At the HSE06 level, orthorhombic ZnCrSnSe₄ (Imma) shows a theoretical band gap of 0.00 eV.

According to r2SCAN+U, trigonal CsMnCrF₆ (P312) has an electron mass (in the ab plane) of 13 m_e and an electron mass (along c) of 47 m_e.

According to r2SCAN, hexagonal Ba₂CuZnGe₂ (P-6m2) has a volume of 26.9 Å³ per atom.

According to r2SCAN, orthorhombic CaAgGa₄ (Cmcm) has a permittivity at 633 nm (ε1) of -18 and a permittivity at 633 nm (ε2) of 28.

At the r2SCAN level, NbFe4B2 (Cmmm) shows an interband ε2 (0.5 eV) of 87, an interband ε2 (0.75 eV) of 65, an interband ε2 (1 eV) of 54, an interband ε2 (1.25 eV) of 37, an interband ε2 (1.5 eV) of 30 and an interband ε2 (2 eV) of 21.

According to r2SCAN, CaMnP2 (Pnma) has a theoretical band gap of 0.00 eV.

At the r2SCAN level, rhombohedral ZnMn₃Cr₈S₁₆ (R3m) shows a Curie temperature of 64 K, a mean field temperature of 148 K, a Curie Weiss temperature of 38 K, a magnon bandwidth of 46 meV, a spin wave stiffness of 23 meV Å² and an exchange stiffness of 0.35 pJ/m.

According to PBEsol, orthorhombic Ir₂Rh₄Al₃Ge₃ (Pmmm) has a bulk modulus of 217 GPa.